Computed values

| Formula | Space group | Method | Result |
|---|---|---|---|
| monoclinic Al2S3 | C2/m | GGA-PBEsol | unit cell volume 354.1 Å³; number of atoms in the cell 20 |
| orthorhombic Ti2La2O7 | Cmc2_1 | GGA-PBEsol | unit-cell volume (44 atoms) 547.1 Å³ |
| rhombohedral WOI2 | R-3 | r2SCAN+rVV10 | unit cell volume (hexagonal axes, 72 atoms) 2038 Å³ |
| orthorhombic Ga5Ni3Sc2 | Cmc2_1 | r²SCAN | unit cell volume 596.0 Å³; number of formula units Z 4 |
| CuAu5 | C2/m | r²SCAN | unit cell volume 199.9 Å³; number of formula units Z 2 |
| orthorhombic Zn2Hg2BaS5 | P222_1 | r2SCAN+rVV10 | unit-cell volume (Z = 2) 465.0 Å³ |
| rhombohedral TiBaO3 | - | GGA-PBEsol | volume of the unit cell (hexagonal axes, Z = 3) 190.4 Å³; volume per atom 12.69 Å³ |
| ilmenite BiNaO3 | - | HSE06+D3 | unit cell volume (hexagonal axes, 30 atoms) 410.4 Å³ |
| rhombohedral ScBi2TiO6 | R3 | GGA-PBEsol | conventional cell volume (hexagonal axes) 379.8 Å³; number of formula units Z 3 |
| trigonal CdTl2O2 | P-3m1 | HSE | unit cell volume 97.10 Å³; number of atoms in the cell 5; volume per atom 19.42 Å³ |
| cubic Ru6Sc2B | Fm-3m | r²SCAN | volume of the conventional unit cell (Z = 4) 511.4 Å³; volume per atom 14.21 Å³ |
| Mg2AlNbO6 | Fm-3m | r2SCAN+rVV10 | conventional cell volume 430.7 Å³; number of atoms in the cell 40 |
| orthorhombic W2TeMoO12 | Pmmm | SevenNet-0 (machine-learned potential) | unit cell volume 227.8 Å³; number of formula units Z 1; volume per atom 14.24 Å³ |
| TiMoSi2 | P-6m2 | GGA-PBE | unit cell volume (4 atoms) 59.94 Å³; volume per atom 14.98 Å³ |
| L12 Pd3Sn | Pm-3m | GGA-PBEsol | unit cell volume 62.75 Å³; number of atoms in the cell 4; volume per atom 15.69 Å³ |
| monoclinic Pd3Hg2 | C2/m | HSE | unit cell volume (10 atoms) 170.0 Å³ |
| tetragonal MgCl2 | I-42d | r2SCAN+rVV10 | volume of the unit cell (12 atoms) 318.8 Å³ |
| monoclinic Lu3LaO6 | P2_1/m | r²SCAN | unit-cell volume 271.8 Å³; number of formula units Z 2; volume per atom 13.59 Å³ |
| rhombohedral Al5GaInP7 | R3m | revPBE0 | conventional cell volume (hexagonal axes, Z = 3) 898.9 Å³ |
| In3AlSb3As | R3m | GGA-PBE | unit cell volume (hexagonal axes) 792.7 Å³; number of formula units Z 3 |
| cubic W2ZrO8 | P2_13 | r²SCAN | volume of the conventional unit cell 781.0 Å³; number of formula units Z 4 |
| SnSiO4 | Cc | MACE-MPA-0 (machine-learned potential) | unit cell volume 528.1 Å³; number of atoms in the cell 24 |
| hexagonal GdCsTe2 | P6_3/mmc | SOGGA | unit-cell volume 303.5 Å³; number of formula units Z 2; volume per atom 37.93 Å³ |
| tetragonal SbB4As3O16 | P-4 | r²SCAN | volume of the unit cell 284.2 Å³; number of atoms in the cell 24; volume per atom 11.84 Å³ |
| triclinic S2O3Br3Cl | P-1 | r2SCAN+D4 | unit-cell volume 431.6 Å³; number of formula units Z 2; volume per atom 23.98 Å³ |
| HfGeO4 | P21/c | MACE-MPA-0 (machine-learned potential) | volume of the conventional unit cell (Z = 2) 133.5 Å³ |
| Sc6In3Al | P21/m | r²SCAN | unit-cell volume 443.4 Å³; number of atoms in the cell 20 |
| triclinic VSnGa2O4 | P-1 | r2SCAN+U+rVV10 | cell volume V 1021 Å³; number of formula units Z 10 |
| tetragonal HgZnS2 | I-42d | HSE | unit-cell volume 363.3 Å³; number of formula units Z 4; volume per atom 22.71 Å³ |
| trigonal Al3NPAs | P3m1 | WC | volume of the unit cell (6 atoms) 105.6 Å³; volume per atom 17.60 Å³ |
| LiCuH2 | P4/mmm | PBEsol+D3(BJ) | unit-cell volume 26.73 Å³; number of formula units Z 1 |
| orthorhombic Ir6Cs3Ge5Si | Imm2 | r²SCAN | cell volume (Z = 2) 746.7 Å³ |